cubic CoRh₇ (Fm3̄m)
functional: HSE
remark: not the ground state
elastic constant C44: 189.6 GPa
largest spin moment on one atom: 2.515 μB
Poisson's ratio (Hill average): 0.256
longitudinal speed of sound in a polycrystal: 6.231 km/s
transverse speed of sound in a polycrystal: 3.569 km/s
elastic Debye temperature: 496.3 K

CePdSi (P63/mmc)
functional: SevenNet-0 (machine-learned potential)
elastic constant C44: 24.19 GPa
Poisson's ratio (Hill average): 0.391
longitudinal speed of sound in a polycrystal: 4.247 km/s
transverse speed of sound in a polycrystal: 1.794 km/s
elastic Debye temperature: 220.2 K

tetragonal Zn₄Ag₃Pt (P4/mmm)
functional: PET-OMat-S (machine-learned potential)
remark: doubtful: it relaxed to a cell whose proportions differ from the given one's by over 8%
elastic constant C44: 42.53 GPa
Poisson's ratio (Hill average): 0.367
longitudinal speed of sound in a polycrystal: 3.665 km/s
transverse speed of sound in a polycrystal: 1.678 km/s
elastic Debye temperature: 224.2 K

CrFe2Ni9 (P4/mmm)
functional: GGA-PBEsol
elastic constant C44: 153.8 GPa
Poisson's ratio (Hill average): 0.286
longitudinal speed of sound in a polycrystal: 6.479 km/s
transverse speed of sound in a polycrystal: 3.546 km/s
elastic Debye temperature: 535.5 K

hexagonal Ti₄C₂SbTe (P6̄m2)
functional: PET-OMat-S (machine-learned potential)
elastic constant C44: 93.52 GPa
Poisson's ratio (Hill average): 0.244
longitudinal speed of sound in a polycrystal: 6.204 km/s
transverse speed of sound in a polycrystal: 3.609 km/s
elastic Debye temperature: 481.9 K

rhombohedral ScAg₂NaCl₆ (R3)
functional: PET-OMat-S (machine-learned potential)
elastic constant C44: 6.70 GPa
Poisson's ratio (Hill average): 0.390
longitudinal speed of sound in a polycrystal: 3.293 km/s
transverse speed of sound in a polycrystal: 1.397 km/s
elastic Debye temperature: 161.0 K

tetragonal Li₃Ti₂Hf (P4/mmm)
functional: PET-OMat-S (machine-learned potential)
elastic constant C44: 44.85 GPa
Poisson's ratio (Hill average): 0.317

trigonal Ni₂Cu₃Ru (P3m1)
functional: PET-OMat-S (machine-learned potential)
elastic constant C44: 55.87 GPa
Poisson's ratio (Hill average): 0.333
longitudinal speed of sound in a polycrystal: 5.371 km/s
transverse speed of sound in a polycrystal: 2.688 km/s
elastic Debye temperature: 392.5 K

trigonal Al₂CF₂ (P3̄m1)
functional: DFT-LDA
remark: doubtful: the cell is unstable against strain in DFT
elastic constant C44: 20.89 GPa
Poisson's ratio (Hill average): 0.355
longitudinal speed of sound in a polycrystal: 5.773 km/s
transverse speed of sound in a polycrystal: 2.740 km/s
elastic Debye temperature: 424.6 K

tetragonal FeYC₂ (P4/nmm)
functional: PET-OMat-S (machine-learned potential)
elastic constant C44: 67.19 GPa
Poisson's ratio (Hill average): 0.276
longitudinal speed of sound in a polycrystal: 6.833 km/s
transverse speed of sound in a polycrystal: 3.803 km/s
elastic Debye temperature: 558.6 K

hexagonal ordered FrZn₀.₅Cd₀.₅As (P6̄m2), superlattice with 2/2 periodicity
functional: GGA-PBEsol
elastic constant C44: 11.52 GPa
Poisson's ratio (Hill average): 0.265
longitudinal speed of sound in a polycrystal: 2.821 km/s
transverse speed of sound in a polycrystal: 1.596 km/s
elastic Debye temperature: 164.8 K

rhombohedral SnPb₄STe₄ (R3̄m)
functional: PET-OMAD-S (machine-learned potential)
elastic constant C44: 41.70 GPa
Poisson's ratio (Hill average): 0.289
longitudinal speed of sound in a polycrystal: 2.972 km/s
transverse speed of sound in a polycrystal: 1.619 km/s
elastic Debye temperature: 170.6 K

rhombohedral NiCo₃ (R3̄m)
functional: MEAM (force field)
elastic constant C44: 79.32 GPa
Poisson's ratio (Hill average): 0.310
longitudinal speed of sound in a polycrystal: 6.029 km/s
transverse speed of sound in a polycrystal: 3.160 km/s
elastic Debye temperature: 473.0 K

tetragonal InAg₂BSe₄ (I4̄)
functional: PET-OMat-S (machine-learned potential)
elastic constant C44: 21.13 GPa
Poisson's ratio (Hill average): 0.354
longitudinal speed of sound in a polycrystal: 3.690 km/s
transverse speed of sound in a polycrystal: 1.756 km/s
elastic Debye temperature: 203.4 K

Ta2V (I4/mmm)
functional: SevenNet-0 (machine-learned potential)
elastic constant C44: 31.87 GPa
Poisson's ratio (Hill average): 0.431
longitudinal speed of sound in a polycrystal: 4.292 km/s
transverse speed of sound in a polycrystal: 1.498 km/s
elastic Debye temperature: 197.6 K

hexagonal CoFe₃Ta₂ (P6₃/mmc)
functional: MACE-MPA-0 (machine-learned potential)
elastic constant C44: 47.65 GPa
Poisson's ratio (Hill average): 0.351
longitudinal speed of sound in a polycrystal: 4.648 km/s
transverse speed of sound in a polycrystal: 2.226 km/s
elastic Debye temperature: 316.6 K

tetragonal Sn₂RuNiLa (I4̄m2)
functional: MACE-MPA-0 (machine-learned potential)
elastic constant C44: 32.31 GPa
Poisson's ratio (Hill average): 0.407
longitudinal speed of sound in a polycrystal: 3.765 km/s
transverse speed of sound in a polycrystal: 1.489 km/s
elastic Debye temperature: 179.6 K

rhombohedral FeNb₃Ti₂ (R3̄m)
functional: PET-OMat-S (machine-learned potential)
elastic constant C44: 67.77 GPa
highest zone-centre vibration of the computed cell: 343.2 cm⁻¹
Poisson's ratio (Hill average): 0.332
longitudinal speed of sound in a polycrystal: 5.873 km/s
transverse speed of sound in a polycrystal: 2.944 km/s
elastic Debye temperature: 380.3 K

tetragonal Pd₉CoHf₂ (P4/mmm)
functional: PET-OMat-S (machine-learned potential)
elastic constant C44: 100.4 GPa
Poisson's ratio (Hill average): 0.304
longitudinal speed of sound in a polycrystal: 4.648 km/s
transverse speed of sound in a polycrystal: 2.468 km/s
elastic Debye temperature: 328.6 K

rhombohedral MnPbZnMgO₆ (R3)
functional: PET-OMat-S+D3(BJ) (machine-learned potential)
elastic constant C44: 69.51 GPa
highest zone-centre vibration of the computed cell: 596.9 cm⁻¹
energy of mixing from Mg2PbMnO6 and Zn2PbMnO6 in the R3 structure: 6.849 meV/atom
Poisson's ratio (Hill average): 0.307
longitudinal speed of sound in a polycrystal: 6.075 km/s
transverse speed of sound in a polycrystal: 3.204 km/s

trigonal ordered HgSe₀.₆₂₅Te₀.₃₇₅ (P3m1)
functional: GGA-PBEsol
elastic constant C44: 11.43 GPa
Poisson's ratio (Hill average): 0.369
longitudinal speed of sound in a polycrystal: 2.839 km/s
transverse speed of sound in a polycrystal: 1.292 km/s
elastic Debye temperature: 138.2 K

tetragonal Pt₃BaSi (P4/nmm)
functional: SevenNet-0 (machine-learned potential)
elastic constant C44: 40.97 GPa
Poisson's ratio (Hill average): 0.377
longitudinal speed of sound in a polycrystal: 3.382 km/s
transverse speed of sound in a polycrystal: 1.503 km/s
elastic Debye temperature: 183.5 K

rhombohedral AlGa₂B₂Sb₅ (R3m)
functional: PET-OMat-S (machine-learned potential)
elastic constant C44: 29.98 GPa
Poisson's ratio (Hill average): 0.256
Vickers hardness (empirical estimate): 5.069 GPa
longitudinal speed of sound in a polycrystal: 4.413 km/s
transverse speed of sound in a polycrystal: 2.526 km/s
elastic Debye temperature: 285.2 K

rhombohedral CaLi₂Na₂P₂ (R3̄m)
functional: PET-MAD-S 1.6 (machine-learned potential)
elastic constant C44: 30.66 GPa
Poisson's ratio (Hill average): 0.172
longitudinal speed of sound in a polycrystal: 6.388 km/s
transverse speed of sound in a polycrystal: 4.022 km/s
elastic Debye temperature: 489.4 K

trigonal In₃Au₂ (P3̄m1)
functional: PET-OMat-S (machine-learned potential)
elastic constant C44: 4.98 GPa
highest zone-centre vibration of the computed cell: 126.8 cm⁻¹
Poisson's ratio (Hill average): 0.426
longitudinal speed of sound in a polycrystal: 2.454 km/s
transverse speed of sound in a polycrystal: 0.881 km/s
elastic Debye temperature: 102.6 K

tetragonal ScBa₂O₄ (I4/mmm)
functional: MACE-MPA-0 (machine-learned potential)
elastic constant C44: 31.02 GPa
Poisson's ratio (Hill average): 0.302
longitudinal speed of sound in a polycrystal: 5.049 km/s
transverse speed of sound in a polycrystal: 2.689 km/s
elastic Debye temperature: 347.7 K

tetragonal Ga₁₀RuLa₂ (I4/mmm)
functional: MACE-MPA-0 (machine-learned potential)
elastic constant C44: 13.80 GPa
Poisson's ratio (Hill average): 0.344
longitudinal speed of sound in a polycrystal: 3.760 km/s
transverse speed of sound in a polycrystal: 1.835 km/s
elastic Debye temperature: 225.6 K

hexagonal CoVSi (P6̄2m)
functional: MACE-MPA-0 (machine-learned potential)
elastic constant C44: 144.8 GPa
Poisson's ratio (Hill average): 0.309
longitudinal speed of sound in a polycrystal: 7.024 km/s
transverse speed of sound in a polycrystal: 3.691 km/s
elastic Debye temperature: 536.6 K

rhombohedral VMgCl₆ (R3̄)
functional: MACE-MPA-0 (machine-learned potential)
elastic constant C44: 19.57 GPa
Poisson's ratio (Hill average): 0.121
longitudinal speed of sound in a polycrystal: 3.848 km/s
transverse speed of sound in a polycrystal: 2.527 km/s
elastic Debye temperature: 289.5 K

Mg2LaBiO6 (R3)
functional: MACE-MPA-0 (machine-learned potential)
elastic constant C44: 50.00 GPa
Poisson's ratio (Hill average): 0.279
longitudinal speed of sound in a polycrystal: 5.240 km/s
transverse speed of sound in a polycrystal: 2.902 km/s
elastic Debye temperature: 408.1 K

hexagonal ordered BaGe₁.₅Si₀.₅ (P6̄m2)
functional: PET-OMAD-S (machine-learned potential)
elastic constant C44: 32.63 GPa
Poisson's ratio (Hill average): 0.348

tetragonal YBaSe₂Cl (P4/mmm)
functional: PET-MAD-S 1.6+D3(BJ) (machine-learned potential)
elastic constant C44: 14.02 GPa
Poisson's ratio (Hill average): 0.278
longitudinal speed of sound in a polycrystal: 4.333 km/s
transverse speed of sound in a polycrystal: 2.402 km/s
elastic Debye temperature: 253.3 K